Calculated properties

Calculations on KTaO3/SrZr0.25Ge0.75O3 on SrZr0.25Ge0.75O3(001) with a dielectric-dependent hybrid + SOC (remark: this method failed a lab check: barrier for electrons) yield a ΔEc (SrZr0.25Ge0.75O3 relative to KTaO3) of 1.088 eV.
With HSE06 + SOC, we obtain for the junction between In0.6875Al0.3125As0.6875Sb0.3125 and Al0.875Ga0.125As0.1875Sb0.8125 on InAs(001) a ΔEc (Al0.875Ga0.125As0.1875Sb0.8125 relative to In0.6875Al0.3125As0.6875Sb0.3125) of 0.829 eV, a ΔEv (In0.6875Al0.3125As0.6875Sb0.3125 relative to Al0.875Ga0.125As0.1875Sb0.8125) of -0.023 eV, a calculated energy gap of In0.6875Al0.3125As0.6875Sb0.3125 of 0.635 eV and a calculated energy gap of Al0.875Ga0.125As0.1875Sb0.8125 of 1.441 eV.
Calculations on the junction between Al0.25Ga0.75As and In0.125Al0.375Ga0.5As on GaAs(001) with HSE06 + SOC yield a ΔEc (In0.125Al0.375Ga0.5As relative to Al0.25Ga0.75As) of 0.0623 eV, a ΔEv (Al0.25Ga0.75As relative to In0.125Al0.375Ga0.5As) of -0.00459 eV, a calculated energy gap of Al0.25Ga0.75As of 1.62 eV and a calculated energy gap of In0.125Al0.375Ga0.5As of 1.68 eV.
With HSE06 + SOC, we obtain for the junction between In0.125Al0.875As and In0.0625Ga0.9375As on In0.125Al0.875As(110) a ΔEc (In0.0625Ga0.9375As relative to In0.125Al0.875As) of -0.401 eV, a ΔEv (In0.125Al0.875As relative to In0.0625Ga0.9375As) of -0.494 eV, a calculated energy gap of In0.125Al0.875As of 1.951 eV and a calculated energy gap of In0.0625Ga0.9375As of 1.055 eV.
With HSE06 + SOC, we obtain for the junction between In0.625Al0.25Ga0.125As and In0.125Ga0.875As0.5Sb0.5 on InP(001) a ΔEc (In0.125Ga0.875As0.5Sb0.5 relative to In0.625Al0.25Ga0.125As) of 0.265 eV, a ΔEv (In0.625Al0.25Ga0.125As relative to In0.125Ga0.875As0.5Sb0.5) of -0.537 eV, a calculated energy gap of In0.625Al0.25Ga0.125As of 0.924 eV and a calculated energy gap of In0.125Ga0.875As0.5Sb0.5 of 0.652 eV.
With HSE06 + SOC, we obtain for In0.5Ga0.5As/In0.6875Ga0.3125P on InP(001) a ΔEc (In0.6875Ga0.3125P relative to In0.5Ga0.5As) of 0.373 eV, a ΔEv (In0.5Ga0.5As relative to In0.6875Ga0.3125P) of 0.304 eV, a calculated energy gap of In0.5Ga0.5As of 0.652 eV and a calculated energy gap of In0.6875Ga0.3125P of 1.329 eV.
Calculations on the junction between In0.875Ga0.125As and GaAs0.3125Sb0.6875 on InP(001) with HSE06 + SOC yield a ΔEc (GaAs0.3125Sb0.6875 relative to In0.875Ga0.125As) of 0.734 eV, a ΔEv (In0.875Ga0.125As relative to GaAs0.3125Sb0.6875) of -0.452 eV, a calculated energy gap of In0.875Ga0.125As of 0.369 eV and a calculated energy gap of GaAs0.3125Sb0.6875 of 0.652 eV.
Calculations on the junction between MgS and MgS0.25Se0.75 on GaAs(110) with HSE06 + SOC yield a ΔEc (MgS0.25Se0.75 relative to MgS) of -0.0985 eV, a ΔEv (MgS relative to MgS0.25Se0.75) of -0.863 eV, a calculated energy gap of MgS of 4.53 eV and a calculated energy gap of MgS0.25Se0.75 of 3.57 eV.
With HSE06 + SOC, we obtain for the junction between Si0.90625Sn0.09375 and Si0.84375Ge0.15625 on Si(001) a ΔEc (Si0.84375Ge0.15625 relative to Si0.90625Sn0.09375) of 0.073 eV, a ΔEv (Si0.90625Sn0.09375 relative to Si0.84375Ge0.15625) of 0.236 eV, a calculated energy gap of Si0.90625Sn0.09375 of 0.693 eV and a calculated energy gap of Si0.84375Ge0.15625 of 1.001 eV.
With HSE06 + SOC, we obtain for the junction between GaAs and GaAs0.375P0.625 on GaAs0.375P0.625(001) a ΔEc (GaAs0.375P0.625 relative to GaAs) of 0.203 eV, a ΔEv (GaAs relative to GaAs0.375P0.625) of 0.407 eV, a calculated energy gap of GaAs of 1.428 eV and a calculated energy gap of GaAs0.375P0.625 of 2.037 eV.
Calculations on the junction between InAs and In0.1875Al0.8125Sb on InAs(001) with HSE06 + SOC yield a ΔEc (In0.1875Al0.8125Sb relative to InAs) of 1.35 eV, a ΔEv (InAs relative to In0.1875Al0.8125Sb) of -0.376 eV, a calculated energy gap of InAs of 0.300 eV and a calculated energy gap of In0.1875Al0.8125Sb of 1.27 eV.
With a dielectric-dependent hybrid + SOC, we obtain for the junction between BaZrO3 and PbHfO3 on PbHfO3(001) (remark: this method failed a lab check: barrier for electrons) a ΔEc (PbHfO3 relative to BaZrO3) of -0.734 eV.
With HSE06 + SOC, we obtain for Zn0.75Mg0.25S/ZnS on ZnS(001) a ΔEc (ZnS relative to Zn0.75Mg0.25S) of 0.002 eV, a ΔEv (Zn0.75Mg0.25S relative to ZnS) of -0.199 eV, a calculated energy gap of Zn0.75Mg0.25S of 3.586 eV and a calculated energy gap of ZnS of 3.388 eV.
Calculations on the junction between Al0.25Ga0.75As0.75P0.25 and Al0.9375Ga0.0625As on AlAs0.8125P0.1875(001) with HSE06 + SOC yield a ΔEc (Al0.9375Ga0.0625As relative to Al0.25Ga0.75As0.75P0.25) of -0.226 eV, a ΔEv (Al0.25Ga0.75As0.75P0.25 relative to Al0.9375Ga0.0625As) of 0.294 eV, a calculated energy gap of Al0.25Ga0.75As0.75P0.25 of 1.86 eV and a calculated energy gap of Al0.9375Ga0.0625As of 1.93 eV.